Calculated properties

Zr7Sr2O16 (R-3, no. 148) by r²SCAN, harmonic, at constant volume => harmonic heat capacity at 298 K by r2SCAN 482 J/(mol K)
SrNiSi3 (I4mm) by r²SCAN, harmonic, at constant volume => harmonic heat capacity at 298 K by r2SCAN 112.5 J/(mol K)
CoAl3O6 (Pc) by r²SCAN, harmonic, at constant volume => harmonic heat capacity at 298 K by r2SCAN 158 J/(mol K)
BaGa2Se4 (Cccm) by r²SCAN, harmonic, at constant volume => harmonic heat capacity at 298 K by r2SCAN 166.6 J/(mol K)
Zr4ZnN3 (P63/mmc, no. 194) by r²SCAN, harmonic, at constant volume => harmonic heat capacity at 298 K by r2SCAN 165.6 J/(mol K)
defect chalcopyrite zinc indium telluride (ZnIn2Te4) by r²SCAN, harmonic, at constant volume => harmonic heat capacity at 298 K by r2SCAN 169.4 J/(mol K)
Y6O6C2N4Te (P-3m1, no. 164) by r²SCAN, harmonic, at constant volume => harmonic heat capacity at 298 K by r2SCAN 361 J/(mol K)
Tc2Sc (Fd-3m, no. 227) by r²SCAN, harmonic, at constant volume => harmonic heat capacity at 298 K by r2SCAN 70.2 J/(mol K)